| Crystal | Space group | Method | Plasma frequency ω<sub>p</sub> [eV] | Root-mean-square Fermi velocity [×10⁵ m/s] | Resistivity–mean free path product (ρλ) [×10⁻¹⁶ Ω m²] | Minimum unscreened plasma frequency [eV] | Largest principal value of ω<sub>p</sub> [eV] | ρλ product along the best axis [×10⁻¹⁶ Ω m²] |
|---|---|---|---|---|---|---|---|---|
| NdCuGa<sub>3</sub> | I4mm | DFT-r2SCAN | 4.96 | 8.01 | 17.7 | 4.20 | 5.30 | 16.3 |
| Cu<sub>2</sub>Au | Pnma | DFT-r2SCAN | 7.53 | 10.2 | 9.37 | 6.92 | 8.14 | 8.41 |
| MgAg<sub>6</sub>Al<sub>2</sub> | C2/c | DFT-r2SCAN | 6.71 | 10.9 | 12.4 | 6.40 | 6.95 | 11.9 |
| Mg<sub>2</sub>NiSi | P6<sub>3</sub>/mmc | DFT-r2SCAN | 4.95 | 6.25 | 14.2 | 3.42 | 5.56 | 12.4 |